Simulation summary

## ScRh3Ga2 (Cmmm)
DFT (r2SCAN) results
plasma frequency: 3.67 eV
rms Fermi velocity: 4.89 ×10⁵ m/s
resistivity times mean free path: 20.2 ×10⁻¹⁶ Ω m²
lowest plasma frequency: 2.99 eV
highest plasma frequency: 4.31 eV
resistivity times mean free path along best axis: 13.5 ×10⁻¹⁶ Ω m²

## BaPt2GeBi (P2_1/m, no. 11), (010)-oriented surface, 9.3 Å slab
DFT (r2SCAN) results
mean distance to the nearest neighbour: 2.680 Å
distance between the film's outermost nuclei: 7.586 Å
shortest distance between two atoms: 2.414 Å